Crystal  Space group  System  Theory  Remark  Result  measured
AlCr2B  P63/mmc, No. 194  uniaxially strained by -0.8% along [11-20]  r2SCAN+rVV10  -  mean atomic volume 11.1 Å³/atom  -
ZrPd5Ge  P4/mmm  -  r²SCAN  -  L* 82; a* -4; colour coordinate b* 2; CIELAB chroma 4  -
SnGe2Si  I-42d, No. 122  -  r²SCAN  -  max. EO coefficient rij 0.44 pm/V; largest EO figure of merit n³r 28.7 pm/V; highest n³r normalized by the relative permittivity in the field direction 1.75 pm/V  -
Zn4CdMgS6  Pmm2, No. 25  -  r²SCAN  -  lowest optical-branch frequency at the BZ center (negative for an imaginary mode) 45.29 cm⁻¹; lattice thermal conductivity (κxx + κyy + κzz)/3 at room temperature 11.05 W/(m K); average lattice thermal conductivity of the isotopically pure crystal at room temperature 11.55 W/(m K)  -
Cu2Y2O2TeSe  P4mm, No. 99  electrons in the conduction band  r2SCAN + spin-orbit coupling  -  maximum PF/τ at room temperature 14 ×10¹⁰ W/(m K² s); maximum PF/τ at 600 K 41 ×10¹⁰ W/(m K² s); maximum PF/τ at 900 K 67 ×10¹⁰ W/(m K² s)  -
Ag3Rh5  Pmm2, No. 25  -  MACE-MPA-0 (machine-learned potential)  -  lowest optical-branch frequency at the BZ center (negative for an imaginary mode) 52.53 cm⁻¹  -
amorphous Ge23Se71Si6  -  -  r2SCAN with HSE06's shift  a learned potential made the glass  real part of the refractive index at 1550 nm 2.374  -
ZnPt3  C2/m, No. 12  -  r²SCAN  -  real part of the dielectric function at 633 nm -11; optical dielectric constant (imaginary part, 633 nm) 20  -
Mo3Ta  P4/mmm, No. 123  -  optB86b-vdW  -  density of electronic states g(E) within roughly 0.4 eV on either side of the Fermi level 0.527 states/eV per atom  -
Sr6Sc2Al4O15  C2  -  r²SCAN  -  mean atomic volume 13.6 Å³/atom  -
Mg3IrAg  Cmcm  -  r²SCAN  -  D(EF) with spin-orbit interaction 0.34 per eV per atom  -
monoclinic distrontium silicate  -  O monovacancy, at (0.15, 0.68, 0.64) on a 4e lattice site  r2SCAN with HSE06 band edges  further charges may be stable  PL band width W(300 K) for hole capture by the 0 state 0.76 eV  -
krypton  Im-3m, No. 229  -  r2SCAN+D4  doubtful: it includes the strain energy of another functional's geometry  structural energy difference ΔE relative to the hcp phase 2.99 meV per atom  -
Be6Cu6Ti  Immm, No. 71  -  r²SCAN  -  imaginary part of the dielectric constant due to interband transitions at 0.5 eV 102; imaginary part of the dielectric constant due to interband transitions at 0.75 eV 62; imaginary part of the dielectric constant due to interband transitions at 1 eV 46; imaginary part of the dielectric constant due to interband transitions at 1.25 eV 37; imaginary part of the dielectric constant due to interband transitions at 1.5 eV 30; imaginary part of the dielectric constant due to interband transitions at 2 eV 18  -
γ-NaAsSe2  -  -  r2SCAN+rVV10  -  B/G 2.16; P-wave velocity VP 2.87 km s⁻¹; sound velocity vT (shear mode) 1.54 km s⁻¹; mean sound velocity vm 1.72 km s⁻¹; θD 174 K; lower limit of lattice thermal conductivity 0.38 W/(m K)  -
Zn3HgCd2Te6  Pm, No. 6  neutral Te monovacancy (site 6 of 6), 24-atom host supercell, chemical potentials taken from the elemental phases  MACE-MPA-0 (machine-learned potential)  -  E_form 1.57 eV  -
anatase (titania)  -  +1% biaxial strain parallel to (100)  HSE  -  calculated minimum direct band gap 3.947 eV  unstrained TiO2 (anatase, I41/amd): smallest direct gap = 3.5 eV
Mn2Hf3Mg  P4/mmm, No. 123  -  r²SCAN  -  Hf 5d PDOS at EF (states/eV/Hf atom) 0.22; Mn 3d PDOS at EF (states/eV/Mn atom) 0.23  -
Ti3Ta2Zr  P4/mmm, No. 123  -  r²SCAN  -  mean atomic volume 18.5 Å³/atom  -
AuNiLaSi2  I-4m2, No. 119  -  r²SCAN  -  L* 73; a* -1; colour coordinate b* -3; CIELAB chroma 3  -
largely disordered Zr3Cu on amorphous ZrO2 with 2 O/nm² between them  -  -  r²SCAN  a learned potential made the glass; this method failed its lab check  effective workfunction Φ_eff 3.573 eV  -
Sn3In3Ni4  P2/m, No. 10  m/n superlattice, m = 1, n = 1  LAK  -  density of electronic states g(E) within roughly 0.4 eV on either side of the Fermi level 0.365 states/eV per atom  -
InZn2Rh  I-4m2, No. 119  -  r²SCAN  -  real part of the dielectric function at 633 nm 6.3; optical dielectric constant (imaginary part, 633 nm) 17  -
Zn2SnSiAs4  I-42m  -  r²SCAN  signs depend on the cell's orientation  d14 coefficient 1.9 pC/N; d36 coefficient -0.7 pC/N  -
CrScO4  Cmm2, No. 35  -  r2SCAN+U  -  ΔEf -2.57 eV/atom  -
RuHf2B2  P4/mbm, No. 127  -  r²SCAN  -  net magnetization 0.015 T; spin polarization at EF 14 %  -
Sn3Au6Sr2  P-62m, No. 189  119Sn Mössbauer effect  r²SCAN  -  chemical isomer shift of tin relative to SnO2 or CaSnO3 1.81 mm/s; nuclear quadrupole splitting of Sn -0.25 mm/s; zz component of the Sn electric-field-gradient tensor in its principal axis system 2.64 ×10²¹ V/m²; (Vxx − Vyy)/Vzz at the Sn site 0.95  -
TaNb2W  Fm-3m  -  r²SCAN  -  ħω_p 8.50 eV; root-mean-square Fermi velocity 6.92 ×10⁵ m/s; resistivity–mean free path product (ρλ) 4.98 ×10⁻¹⁶ Ω m²  -
UY3Na4Se8  R-3m, No. 166  -  r2SCAN+rVV10  -  dNN(Y–Se) 2.87 Å; dNN(U–Se) 2.93 Å; dNN(Na–Se) 2.97 Å  -
Rh9CoCr2  P4/mmm, No. 123  -  r2SCAN + spin-orbit coupling  -  orbital magnetic moment of cobalt with spins along c 0.088 μ_B; Co orbital moment for magnetization along the a axis 0.089 μ_B  -
CeKTeBr2  Cmcm, No. 63  -  r2SCAN+rVV10  -  density-of-states mass of conduction electrons 1.4 mₑ; effective density of states at the conduction band edge at room temperature 4.1e+19 per cm³; energy of the next same-spin conduction band above the lowest conduction band 0.68 eV; hole DOS effective mass 25 mₑ; valence-band effective DOS at room temperature 3.2e+21 per cm³; splitting between the top valence band and the next same-spin band 1.09 eV  -
Rb3Sc2CrS6  C2/m  -  r²SCAN  -  valence-band effective DOS at room temperature 6.4e+19 per cm³; splitting between the top valence band and the next same-spin band 0.00 eV; energy separation between the spin-up and spin-down valence-band maxima 0.03 eV  -